Compound & Symmetry & Functional & Result \\
\hline
TbNi4As12 & Im-3 & PBE & unit cell volume (34 atoms) 612.3 Å³ \\
Cr2TaWN4 & P3m1 & PBEsol & unit cell volume 87.78 Å³; number of atoms in the cell 8 \\
silicon dioxide & P6222 & rigid-ion Morse (force field) & unit cell volume 124.6 Å³; number of formula units Z 3; volume per atom 13.85 Å³ \\
WS3 & P6/mmm & PBE+D3(BJ) & cell volume V 329.2 Å³; number of formula units Z 3; volume per atom 27.43 Å³ \\
In2Ge5 & R-3m & PBEsol & unit cell volume (hexagonal axes, 21 atoms) 439.3 Å³ \\
Ba3Cu4Zn2 & C2/m & r²SCAN & unit-cell volume (18 atoms) 456.8 Å³ \\
Ti2Cu & I4/mmm & r2SCAN+rVV10 & cell volume V (6 atoms) 90.36 Å³ \\
ordered Hf0.75Zr0.25Al3 & Amm2 & r²SCAN & unit-cell volume 541.2 Å³; number of atoms in the cell 32 \\
Sn2PtTe6 & P-3m1 & PBE+D3(BJ) & volume of the unit cell 250.9 Å³; number of formula units Z 1 \\
Hf3ZrSe6Te2 & Pm & PBE+D3(BJ) & volume of the conventional unit cell 306.8 Å³; number of formula units Z 1 \\
AgUBr6 & P-31m & r2SCAN+rVV10 & volume of the conventional unit cell (8 atoms) 261.8 Å³ \\
BaTeI & P21/c & r2SCAN+rVV10 & volume of the unit cell 472.1 Å³; number of formula units Z 4 \\